Simulation summary

Crystal & Symmetry & Functional & Total magnetic moment [μB/formula unit] \\
\hline
bismuthinite (Bi$_2$S$_3$) & - & r2SCAN+rVV10 & 0.00 \\
La$_{12}$Ni$_6$Pb & Im-3, no. 204 & r2SCAN+rVV10 & 0.00 \\